First-principles data

| Crystal | Space group | Functional | Result |
|---|---|---|---|
| La₂Au₂Zn₃ | C2/m, No. 12 | r2SCAN meta-GGA | formation energy relative to the convex hull 50 meV atom⁻¹; E_coh 3.33 eV per atom; DOS at the Fermi level 0.51 per eV per atom; band-structure Sommerfeld coefficient γ_band 8.47 mJ/(mol K²); calculated density 9.42 g cm⁻³; spin-orbit-corrected formation energy per atom -0.614 eV per atom |
| La3NiZn3 | Imm2 | r2SCAN meta-GGA | formation energy relative to the convex hull 27 meV atom⁻¹; E_coh 3.30 eV per atom; DOS at the Fermi level 0.83 per eV per atom; band-structure Sommerfeld coefficient γ_band 13.72 mJ/(mol K²); calculated density 6.52 g cm⁻³ |